Simulation summary

r2SCAN+rVV10 with HSE06 band edges gives 1L-In2Se3-oct/1L-MoO3 (remark: unreliable, as it has next to no gap) a CBO (In2Se3-oct relative to MoO3) of 1.01 eV.
r2SCAN+SOC predicts that conduction-band electrons in Sr3Si2P4 in C2/c, no. 15 has a thermoelectric power at 900 K and a carrier density of 1e+18 cm⁻³ of -608 uV/K, a thermoelectric power at 900 K and a carrier density of 1e+19 cm⁻³ of -416 uV/K, a thermoelectric power at 900 K and a carrier density of 1e+20 cm⁻³ of -233 uV/K and a thermoelectric power at 900 K and a carrier density of 1e+21 cm⁻³ of -88 uV/K.
r²SCAN gives Zr2V4Ge3C3 in C2/c, no. 15 a main component Vzz of the EFG tensor at Zr of -3.27 ×10²¹ V/m², a Zr quadrupolar asymmetry parameter ηQ of 0.51, an unsigned quadrupole coupling constant (QCC) of Zr of 13.9 MHz and a position of the highest-frequency peak in the zirconium NQR spectrum of 3.99 MHz.
r²SCAN gives Nb6PdAu in Pm-3, no. 200 an unscreened Drude ħω_p of 3.35 eV, a −Re(ε)/Im(ε) at a wavelength of 633 nm of 0.19, a solar energy absorption of an opaque layer of 31 %, a VLT (10 nm film) of 12 % and a mean ε2 over 800–2500 nm (interband only, no Drude term) of 74.